Calculated properties

Task: estimate the HSE06 result for Rb2GaWF6 (Fm-3m).
Answer: largest absolute integrated magnetization in any W atomic sphere 1.49 μ_B

Q: What does r²SCAN give for a (1 0 -1) slab of ordered Sn0.5Ge0.5 (P21/m)?
A: The work function Φ is 4.74 eV.

Q: What does PBEsol+D3(BJ) give for RbMg4As3 (P4/mmm) (remark: doubtful: it includes the strain energy of another functional's geometry)?
A: The E_f is -0.61 eV/atom.

Task: estimate the RPBE result for a (0 1 0) slab of Er3Ru2Ge3 (Cmcm).
Answer: DFT-RPBE adsorption energy Ead of molecularly adsorbed N2 -0.49 eV

Q: What does RPA@r2SCAN give for Mg2ZnV2O8 (C2/m)?
A: The E_f is -2.51 eV/atom.

Task: estimate the DD-PBE0 result for BaCaHf2O6 (Imm2) (on the lattice of SrCaHf2O6).
Answer: calculated min. direct gap 6.359 eV

Q: What does r²SCAN give for OsAl2 (P6422) (no spin)?
A: The incompressibility is 206 GPa.

Q: What does HSE06+BSE give for RbBH4 (F-43m) (on the lattice of CsBH4)?
A: The binding energy of the lowest Q = 0 exciton is 1.423 eV, the lowest bright exciton energy is 5.536 eV and the real part of the complex refractive index at 589 nm with excitonic effects is 1.607.

Task: estimate the r²SCAN result for BaP2TeO8 (R32).
Answer: electron eff. mass (ab plane) 4.4 m_0 and conduction-band effective mass along c 3.1 m_0

Q: What does r²SCAN give for FeNi3Rh2 (C2/m)?
A: The modulus of rigidity is 85.3 GPa, the Young's modulus (Y) is 226 GPa, the ν is 0.33, the mass per unit volume is 9.97 g/cm^3, the bulk modulus is 216 GPa and the elastic anisotropy (universal index) is 0.42.

Task: estimate the r2SCAN+U+rVV10 result for CoBr2·2H2O (C2/m).
Answer: E_f -0.96 eV/atom

Task: estimate the r²SCAN result for Mg2Pd5 (C2/c) (remark: metallic, and in good metals electrons carry most of the heat).
Answer: bulk/shear modulus ratio 2.99, speed of longitudinal sound waves 4.65 km s⁻¹, sound velocity vT (shear mode) 2.24 km s⁻¹, average elastic wave velocity vm 2.51 km s⁻¹, TD 301 K and minimum lattice thermal conductivity κ_min 0.82 W/(m K)

Q: What does r²SCAN give for Pd5In (Cmmm)?
A: The plasma frequency is 5.14 eV, the rms band velocity at the Fermi level is 4.62 ×10⁵ m/s, the ρ0λ product is 10.1 ×10⁻¹⁶ Ω m², the min. plasma freq. is 4.58 eV, the maximum plasma frequency is 5.88 eV and the ρ × λ (best axis) is 7.52 ×10⁻¹⁶ Ω m².

Task: estimate the r2SCAN-L result for TiAu2Ga (P4/mmm).
Answer: net magnetic moment μ 0.24 μB per atom

Task: estimate the r²SCAN result for Y3AgGeS7 (P63).
Answer: one-dimensional r.m.s. amplitude of vibration of silver atoms at 0 K 0.044 Å, one-dimensional r.m.s. amplitude of vibration of yttrium atoms at 0 K 0.042 Å, one-dimensional r.m.s. amplitude of vibration of germanium atoms at 0 K 0.040 Å and one-dimensional r.m.s. amplitude of vibration of sulfur atoms at 0 K 0.051 Å

Q: What does PET-OMAD-S (machine-learned potential) give for Ba4O3F2 (C2/m)?
A: The lowest Γ-point phonon frequency excluding acoustic modes (imaginary reported as negative) is 48.04 1/cm, the directionally averaged lattice thermal conductivity κL at 300 K is 1.298 W/(m K) and the orientation-averaged phonon thermal conductivity at 300 K for isotopically pure material is 1.299 W/(m K).

Task: estimate the r²SCAN result for LiCaVO4 (Cmcm).
Answer: E_hull 19 meV per atom, cohesive energy 5.69 eV/atom and mass per unit volume 3.02 g/cm^3

Task: estimate the r2SCAN+rVV10 result for C24H16N8O12 (P-1).
Answer: conduction-band effective mass 7.80 m_0

Task: estimate the r²SCAN result for Y2Cu2O5 (C2/m).
Answer: first-order pressure coefficient of the electronic gap -1.8 meV/GPa, calculated hydrostatic deformation potential of the gap (dE_g/dlnV) 0.24 eV, calculated logarithmic volume derivative of the minimum direct bandgap -0.25 eV, normalized volume derivative of the magnetic moment, (V/M)(dM/dV) 0.08 and bulk modulus 134 GPa

Q: What does r²SCAN give for L10 TiAl (-2% uniaxial strain along [001])?
A: The volume per atom is 15.9 Å³ per atom.

Q: What does r2SCAN+rVV10 with HSE06 band edges give for the cubic TaIr3(111)/orthorhombic SiS2(100) contact (remark: this method failed a lab check: a barrier's change between two metals on one substrate)?
A: The Schottky barrier Φn is 2.05 eV and the Schottky barrier Φp is 1.83 eV.

Q: What does HSE06 give for Si vacancy in Li2CdSiS4 (Pmn21) (remark: further charges may be stable)?
A: The transition level (0/+2) above Ev is 1.59 eV, the transition level (0/+2) below Ec is 2.28 eV, the transition level (-2/0) above Ev is 1.95 eV, the transition level (-2/0) below Ec is 1.91 eV, the transition level (-4/-2) above Ev is 3.70 eV and the transition level (-4/-2) below Ec is 0.17 eV.

Q: What does r²SCAN give for YZrIr (P-62m)?
A: The plasma frequency is 2.83 eV, the rms band velocity at the Fermi level is 2.69 ×10⁵ m/s, the ρ0λ product is 17.9 ×10⁻¹⁶ Ω m², the min. plasma freq. is 2.58 eV, the maximum plasma frequency is 3.28 eV and the ρ × λ (best axis) is 13.9 ×10⁻¹⁶ Ω m².

Task: estimate the r2SCAN shifted to the HSE06 gap result for PbAs2O6 (P63/mcm).
Answer: photon energy hν at the 1 per micron onset of direct absorption 4.33 eV, calculated blueshift of the absorption onset from the bandgap 0.37 eV, photon energy hν at the 10 per micron onset of direct absorption 5.12 eV, linear absorption coefficient (direct transitions, 589 nm) 0.00 per μm and photovoltaic efficiency limit of a 0.5 μm film from direct optical transitions 0.0 %

Task: estimate the r²SCAN result for Fe4Rh3Pt (Pmma).
Answer: Fe–Rh nearest-neighbor distance 2.57 Å and Fe–Pt nearest-neighbor distance 2.61 Å

Task: estimate the r2SCAN+U result for NaNpBr4 (Imma).
Answer: magnitude of ms(Np) with SOC 3.63 μ_B

Task: estimate the r2SCAN+rVV10 shifted to the HSE06 gap result for AgSnBr3 (P21/m).
Answer: photon energy hν at the 1 per micron onset of direct absorption 3.53 eV, calculated blueshift of the absorption onset from the bandgap 0.45 eV, photon energy hν at the 10 per micron onset of direct absorption 3.74 eV, linear absorption coefficient (direct transitions, 589 nm) 0.00 per μm and photovoltaic efficiency limit of a 0.5 μm film from direct optical transitions 1.1 %

Task: estimate the r²SCAN result for TiNb3V7Mo (P3m1).
Answer: net magnetic moment μ 0.00 μB per atom

Q: What does PET-MAD-S 1.6 (machine-learned potential) give for Lu2AlGaN4 (C2/m)?
A: The volume per atom is 11.0 Å³ per atom.

Task: estimate the r2SCAN + SOC result for hole-type charge carriers in Ba3MoO6 (C2/m).
Answer: thermoelectric power (TEP) at 600 K with doping of 1e+18 per cubic centimetre 696 uV/K, thermoelectric power (TEP) at 600 K with doping of 1e+19 per cubic centimetre 498 uV/K, thermoelectric power (TEP) at 600 K with doping of 1e+20 per cubic centimetre 305 uV/K and thermoelectric power (TEP) at 600 K with doping of 1e+21 per cubic centimetre 146 uV/K

Q: What does r²SCAN give for SrZn2P2 (P-3m1)?
A: The one-dimensional r.m.s. amplitude of vibration of strontium atoms at 298 K is 0.087 Å, the one-dimensional r.m.s. amplitude of vibration of zinc atoms at 298 K is 0.097 Å and the one-dimensional r.m.s. amplitude of vibration of phosphorus atoms at 298 K is 0.081 Å.

Task: estimate the r²SCAN result for YIr2 (P63/mmc).
Answer: Y 4d partial density of states at the Fermi level per eV per Y atom 0.20 and Ir 5d partial density of states at the Fermi level per eV per Ir atom 0.19